Computed values

When double perovskite WZnCa2O6 is calculated with r2SCAN meta-GGA, the conventional cell volume is 232.8 Å³ and the number of formula units Z is 2.
When Mn3Li2Te4 (No. 164) is calculated with r2SCAN+rVV10, the unit cell volume (Z = 2) is 469.1 Å³.